Simulation summary

According to r²SCAN, Hg₄TeS₃ (P4̄3m, no. 215) has an energy of mixing from HgTe and HgS in the F-43m structure of 24.31 meV/atom.